Calculated properties

defect chalcopyrite CdAl2Se4 (space group I-4), electrons / HSE06+SOC / maximum power factor divided by relaxation time at room temperature: 1.9 ×10¹⁰ W/(m K² s) / maximum power factor divided by relaxation time at 600 K: 5.3 ×10¹⁰ W/(m K² s) / maximum power factor divided by relaxation time at 900 K: 10 ×10¹⁰ W/(m K² s)
zinc-blende CdS (space group F-43m), holes / HSE06+SOC / maximum power factor divided by relaxation time at room temperature: 16 ×10¹⁰ W/(m K² s) / maximum power factor divided by relaxation time at 600 K: 47 ×10¹⁰ W/(m K² s) / maximum power factor divided by relaxation time at 900 K: 83 ×10¹⁰ W/(m K² s)